Calculated properties

TiCu₆GeSe₈ [I4̄m2] / SOGGA / density of states within about 0.4 eV of the Fermi energy 0.534 states/eV per atom